Calculated properties

La3H2FCl6 (Cm)
functional: r2SCAN+rVV10
unit cell volume: 554.3 Å³
number of atoms in the cell: 24

PbZrSe3 (Amm2)
functional: r²SCAN
cell volume V (10 atoms): 298.9 Å³
volume per atom: 29.89 Å³

La2Sb4O8BrCl (I4/mmm)
functional: MACE-MPA-0 (machine-learned potential)
unit cell volume: 553.0 Å³
number of formula units Z: 2
volume per atom: 17.28 Å³

ScZr2C3 (scandium zirconium carbide) (P-3m1)
functional: r²SCAN
cell volume (6 atoms): 78.00 Å³
volume per atom: 13.00 Å³

EuCrBC (Pmmn)
functional: PBE+U
cell volume V (Z = 4): 216.0 Å³

Te2Se (P63mc)
functional: CHGNet 0.3.0+D3(BJ) (machine-learned potential)
remark: doubtful: it relaxed to a cell whose proportions differ from the given one's by over 8%
volume of the conventional unit cell (6 atoms): 161.2 Å³

MnPd2Si (Cmcm)
functional: GGA-PBEsol
unit cell volume: 226.2 Å³
number of atoms in the cell: 16

SbBa3 (Fm-3m)
functional: MACE-MPA-0 (machine-learned potential)
volume of the conventional unit cell: 686.4 Å³
number of atoms in the cell: 16
volume per atom: 42.90 Å³

Mg6NiGa2 (P-62m)
functional: HSE
conventional cell volume (9 atoms): 170.3 Å³

WP (tungsten phosphide) (P-6m2)
functional: GGA-PBEsol
volume of the conventional unit cell (2 atoms): 28.55 Å³
volume per atom: 14.27 Å³

AgAl2AsTe2 (I-4m2)
functional: r2SCAN+rVV10
cell volume V: 330.6 Å³
number of atoms in the cell: 12
volume per atom: 27.55 Å³

α-SnO (P4/nmm)
functional: r2SCAN+rVV10
unit-cell volume (Z = 2): 68.64 Å³

Co4Ti3Fe (Im-3m)
functional: SevenNet-l3i5 (machine-learned potential)
unit cell volume: 199.7 Å³
number of atoms in the cell: 16

Ti3C2Si (P63/mmc)
functional: r2SCAN+SOC
volume of the conventional unit cell (Z = 2): 144.1 Å³
volume per atom: 12.01 Å³

In2GaAs3 (I-4m2)
functional: GGA-PBEsol
volume of the conventional unit cell: 316.1 Å³
number of formula units Z: 2

NaCuCl4 (sodium copper chloride) (P21/c)
functional: r2SCAN+rVV10
volume of the unit cell (12 atoms): 273.0 Å³
volume per atom: 22.75 Å³